Computed values

Compound, Symmetry, Theory, Remark, Result
Al3CuNb2, P4_332, r2SCAN, -, net magnetic moment 0.00 μB per formula unit
HfGeO4, I41/amd, HSE06, -, total spin moment per formula unit 0.00 μB
Ca2CoPd2Si, C2/m, PBEsol, -, net magnetic moment 0.00 μB/formula unit
Al2Te3, Cc, r2SCAN, -, magnetic moment 0.00 μB per formula unit
Nb3Te4V2, P2/m, r2SCAN, -, magnetic moment 0.00 μB per formula unit
MgNi2O3, Immm, r2SCAN, -, net moment 0.00 μB/formula unit
Ca3La2O12W2, R-3, PBE, -, net magnetic moment per formula unit 0.00 μB
Bi2ClO4Sm, P4/mmm, PBEsol+U, other calculations of this phase find no net moment, net moment per formula unit 5.00 μB
N11P6Rb3, P4_132, PBEsol, -, net moment 0.00 μB per formula unit
Li2SmTl4, Pmma, r2SCAN, 4f moments left out, net moment per formula unit 0.00 μB
F2O2W, Pmc2_1, r2SCAN+D4, -, net magnetic moment per formula unit 0.00 μB
CrMn2B4, Immm, r2SCAN, -, total spin moment 3.49 μB per formula unit
W4Zn3, R-3m, r2SCAN, -, net magnetic moment per formula unit 0.00 μB
F6LuNp, Pmn2_1, r2SCAN, the magnetic order is undecided, net magnetic moment per formula unit 0.00 μB
O7Sc2V2, Fd-3m, HSE06, -, net moment 2.00 μB per formula unit
GdAu6Si2, P4/mmm, PBEsol+SOC, other calculations of this phase find no net moment, magnetic moment per formula unit 6.90 μB
Nb5O9Sr2, P4/mmm, r2SCAN, -, total magnetic moment 0.00 μB per formula unit
BCo6Si2, P-62m, r2SCAN, other calculations of this phase find no net moment, magnetic moment 6.98 μB/formula unit
Ge2LaRu3, P6/mmm, r2SCAN, -, total magnetic moment per formula unit 0.00 μB
FePdZr2, P4/mmm, r2SCAN+SOC, other calculations of this phase find no net moment, total spin moment per formula unit 0.93 μB
Gd2I2KNO, Cmme, r2SCAN+rVV10, -, net magnetic moment 0.00 μB per formula unit
BaAs, P41212, PBE, -, net magnetic moment per formula unit 0.00 μB
Fe2O6RuSc, R3, LDA, doubtful; another spin order may be lower, net magnetic moment per formula unit 1.00 μB
Zr2Cu2GeSi, P21/m, r2SCAN, -, total magnetic moment per formula unit 0.00 μB